DFT results

PBEsol+DMFT run on Co5Al4 (I4/mmm) finished: electronic heat capacity coefficient = 40.500 mJ/(mol K²)
PBEsol+DMFT run on Fe2AlB2 MAB phase finished: electronic heat capacity coefficient = 26.540 mJ/(mol K²)
r²SCAN run on L12-ordered CrPt3 finished: heat capacity at constant volume (50 K) = 35.6 J/(mol K), heat capacity at constant volume (100 K) = 71.2 J/(mol K), heat capacity at constant volume (200 K) = 90.8 J/(mol K), heat capacity at constant volume (298 K) = 95.6 J/(mol K), heat capacity at constant volume (600 K) = 98.8 J/(mol K), heat capacity at constant volume (1000 K) = 99.2 J/(mol K)
r²SCAN+U, quasi-harmonic to first order, at constant pressure, with the electrons' part, if any run on CuNi3O4 (Cmmm) finished: constant-pressure heat capacity Cp at room temperature calculated with r2SCAN+U = 166.4 J/(mol K)
r²SCAN run on FeIr2 (Cmcm) finished: phonon entropy Sph(50 K) = 8.7 J/(mol K), phonon entropy Sph(100 K) = 33.3 J/(mol K), phonon entropy Sph(200 K) = 74.7 J/(mol K), phonon entropy Sph(298 K) = 102.3 J/(mol K), phonon entropy Sph(600 K) = 153.3 J/(mol K), phonon entropy Sph(1000 K) = 191.1 J/(mol K)
r²SCAN+rVV10 run on Zr4GeTe5 (C2/m) finished: energy above the convex hull = 30 meV per atom, E_coh = 5.07 eV/atom, N(EF) = 0.40 per eV per atom, γ_band = 9.4 mJ/(mol K²), density = 6.52 g/cm³, formation energy with SOC = -1.019 eV/atom
PBEsol+DMFT run on V2W (P-3m1) finished: electronic heat capacity coefficient = 12.396 mJ/(mol K²)
PET-OMAD-S (machine-learned potential) run on β-BeO finished: S(298.15 K) = 15.168 J/(mol K); vs lab value: BeO (alpha, P63mc): standard entropy 13.77 J/(mol K) (298.15 K)
r²SCAN+rVV10 run on a-SiO1.581N0.279 (remark: a learned potential made the glass) finished: phonon entropy Sph (T = 300 K) = 1.55 k_B per atom, ZPVE = 106 meV per atom
r²SCAN run on Al2O3 (Pbca) finished: phonon entropy Sph(50 K) = 0.5 J/(mol K), phonon entropy Sph(100 K) = 4.5 J/(mol K), phonon entropy Sph(200 K) = 25.5 J/(mol K), phonon entropy Sph(298 K) = 51.5 J/(mol K), phonon entropy Sph(600 K) = 119.0 J/(mol K), phonon entropy Sph(1000 K) = 178.0 J/(mol K); vs lab value: Al2O3 (phase not stated): standard entropy 50.9 J/(mol K) (298 K)
PBEsol+DMFT run on IrCo2AgAl4 (R-3m) finished: electronic heat capacity coefficient = 20.472 mJ/(mol K²)
r²SCAN run on Mg2Pd3Ga9 (C2/c) finished: energy above the convex hull = 46 meV per atom, E_coh = 3.27 eV/atom, N(EF) = 0.29 per eV per atom, γ_band = 9.5 mJ/(mol K²), density = 6.97 g/cm³
r²SCAN+rVV10 run on YMg2Sb2 (P-3m1) finished: energy above the convex hull = 68 meV per atom, E_coh = 3.45 eV/atom, N(EF) = 0.34 per eV per atom, γ_band = 4.05 mJ/(mol K²), density = 4.72 g/cm³, formation energy with SOC = -0.739 eV/atom
LDA run on MnNb (Pm-3m) finished: linear CTE α_avg (300 K) = 6.024 ppm/K, Grüneisen constant γ at room temperature = 1.657, Cp(300 K) = 46.58 J/(mol K), S(298.15 K) = 53.78 J/(mol K)
GGA-PBEsol run on ordered Hf0.5Zr0.5Ge (P4/mmm) finished: lowest optical-branch frequency at the BZ center (negative for an imaginary mode) = 83.04 cm-1, linear CTE α_avg (300 K) = 8.140 ppm/K, linear thermal expansion coefficient perpendicular to the c axis at room temperature = 8.165 ppm/K, linear thermal expansion coefficient parallel to the c axis at room temperature = 8.088 ppm/K, Grüneisen constant γ at room temperature = 1.498, Cp(300 K) = 47.80 J/(mol K)
PET-OMAD-S (machine-learned potential) run on CaF2-type CoSi2 finished: linear CTE α_avg (300 K) = 6.428 ppm/K, Grüneisen constant γ at room temperature = 1.341, Cp(300 K) = 63.69 J/(mol K), S(298.15 K) = 59.34 J/(mol K); vs lab value: linear thermal expansion coefficient 10.14 10⁻⁶/K, heat capacity 65.47 J/(mol K) (298.15 K), standard entropy 15.3 cal/(mol K) (CaF2 type, 298 K)
PBEsol, quasi-harmonic to first order, at constant pressure, with the electrons' part, if any run on Ta3V3C (Fd-3m) finished: isobaric heat capacity Cp at room temperature (PBEsol) = 156.1 J/(mol K)
PET-OMAD-S (machine-learned potential) run on Ba2CaS3 (P-3m1) finished: S(298.15 K) = 218.34 J/(mol K)
a learned potential, harmonic, on a structure that the potential relaxed and DFT didn't run on Be31InPTe31 (P1) finished: first phononic band gap edge ratio from a machine-learned interatomic potential (upper/lower, 1 when there is no gap) = 1.23, MLIP zero-point energy E_ZPE = 53.6 meV per atom, S_vib (298 K, MLIP) = 1664 J/(mol K)
PBEsol+DMFT run on Y3Co2Ni (P4/mmm) finished: electronic heat capacity coefficient = 29.628 mJ/(mol K²)
PBEsol+DMFT run on CoPtSe4 (P2/m), sheet, 3 layers finished: electronic heat capacity coefficient = 9.426 mJ/(mol K²)
r²SCAN run on AlP3 (R-3m) finished: energy above the convex hull = 135 meV per atom, E_coh = 3.67 eV/atom, N(EF) = 0.03 per eV per atom, γ_band = 0.32 mJ/(mol K²), density = 2.91 g/cm³
r²SCAN run on tetragonal PbTiO3 (P4mm) finished: heat capacity at constant volume (50 K) = 23.5 J/(mol K), heat capacity at constant volume (100 K) = 49.5 J/(mol K), heat capacity at constant volume (200 K) = 84.0 J/(mol K), heat capacity at constant volume (298 K) = 100.5 J/(mol K), heat capacity at constant volume (600 K) = 117.0 J/(mol K), heat capacity at constant volume (1000 K) = 122.0 J/(mol K); vs lab value: heat capacity 104.4 J/(mol K) (macedonite, 298.15 K)
PBEsol+DMFT run on ZrTi2AgN (P4/mmm), under uniaxial strain of +1% in the [110] direction finished: electronic heat capacity coefficient = 15.085 mJ/(mol K²)